Formula, Space group, Theory, Remark, Result
SrAg2SiO3Se, "P1, #1", r²SCAN, -, conventional cell volume 137.4 Å³; number of atoms in the cell 8
zinc-blende ZnTe, -, rev-vdW-DF2, -, volume of the unit cell (8 atoms) 231.3 Å³
MgPd5P, "P4/mmm, #123", PET-OMat-S (machine-learned potential), -, unit-cell volume 108.0 Å³; number of atoms in the cell 7; volume per atom 15.43 Å³
HfSiC2, "R3m, #160", GGA-PBEsol, -, unit cell volume (hexagonal axes) 155.6 Å³; number of formula units Z 3; volume per atom 12.96 Å³
MgAl2O4, Cmcm, r2SCAN+D4, -, cell volume 236.7 Å³; number of formula units Z 4
Ta2ZrCN2, "Pm, #6", HISS, -, unit cell volume (6 atoms) 72.54 Å³; volume per atom 12.09 Å³
Ni2O(PO4), "Pnma, #62", r²SCAN, -, unit cell volume (32 atoms) 325.8 Å³
2H-LiTaSe2, "P6_3/mmc, #194", r²SCAN, -, volume of the unit cell 144.1 Å³; number of formula units Z 2; volume per atom 18.01 Å³
chalcopyrite CdSnAs2, -, r²SCAN, -, conventional cell volume 454.3 Å³; number of formula units Z 4
Cu6Al2B, "Fm-3m, #225", r²SCAN, -, cell volume V (Z = 4) 426.7 Å³
AuIn2Sn, "P-3m1, #164", GGA-PBEsol, -, cell volume V 198.2 Å³; number of formula units Z 2; volume per atom 24.78 Å³
SnPtSe4, "P3m1, #156", r2SCAN+D3(BJ), -, volume of the conventional unit cell (6 atoms) 144.6 Å³
RbCuO, "I4/mmm, #139", r²SCAN, -, conventional cell volume (24 atoms) 523.0 Å³
β-Sn, "I4_1/amd, #141", optB88-vdW, -, cell volume V (4 atoms) 121.4 Å³
CsLaTh2O6, "C2/m, #12", HSE, -, volume of the conventional unit cell (Z = 8) 1395 Å³
Sn2V2STe7, P3m1, r2SCAN+D3(BJ), -, unit-cell volume (12 atoms) 327.5 Å³
HfNbSi2, "Pmmn, #59", MACE-MPA-0 (machine-learned potential), -, cell volume (Z = 2) 133.2 Å³
filled skutterudite LaOs4P12, "Im-3, #204", MACE-MPA-0 (machine-learned potential), -, cell volume (Z = 2) 534.7 Å³; volume per atom 15.73 Å³
ZrPdGa, "Cm, #8", HSE, -, unit cell volume 102.6 Å³; number of atoms in the cell 6
CaMnF5, "C2/c, #15", r²SCAN, -, volume of the conventional unit cell 404.6 Å³; number of atoms in the cell 28; volume per atom 14.45 Å³
Zr3S2Se2Te2, "P3m1, #156", r2SCAN+rVV10, -, volume of the conventional unit cell 238.0 Å³; number of formula units Z 1; volume per atom 26.45 Å³
AgCo2InTe6, "P2_1/c, #14", r2SCAN+rVV10, -, unit cell volume 2196 Å³; number of atoms in the cell 80
WBeB, P63/mmc, GGA-PBE, -, unit-cell volume (Z = 2) 56.04 Å³; volume per atom 9.340 Å³
TiS3, P21/m, r2SCAN+D3(BJ), -, volume of the unit cell (8 atoms) 147.0 Å³; volume per atom 18.38 Å³
PtCuAl2, "I4/mmm, #139", r²SCAN, -, volume of the conventional unit cell 109.4 Å³; number of atoms in the cell 8
AgCoS2, "R-3m, #166", r2SCAN+rVV10, -, "unit cell volume (hexagonal axes, 12 atoms) 203.0 Å³; volume per atom 16.92 Å³"
SbGaBr6, R-3, r²SCAN, -, "volume of the conventional unit cell (hexagonal axes, 24 atoms) 706.8 Å³"
CrPt, P4/mmm, LDA, doubtful, unit-cell volume 25.72 Å³; number of formula units Z 1
AuCu2, "I4_1/amd, #141", MACE-MPA-0 (machine-learned potential), -, cell volume V (24 atoms) 339.4 Å³
Y2CuSe, "Cmcm, #63", r2SCAN+rVV10, -, cell volume (Z = 4) 364.8 Å³
Ca2CoTaO6, "R-3, #148", r2SCAN+U, -, cell volume (hexagonal axes) 331.8 Å³; number of atoms in the cell 30
Nb2WSiGe, "Pmc2_1, #26", HSE, -, cell volume 155.7 Å³; number of formula units Z 2; volume per atom 15.57 Å³